Calculated properties

Crystal  Space group  Case  Functional  Result
Ca3Ga2N4  C2/m  at 300 kelvin  r²SCAN  median phonon MFP for thermal transport 49 nm; median group velocity vg of the heat carriers 3.9 km/s; median phonon lifetime (heat-carrying modes) 11 ps
nickel ditelluride  Cmcm  -  DFT-LDA  density of electronic states g(E) within roughly 0.2 eV on either side of the Fermi level 0.549 states/eV per atom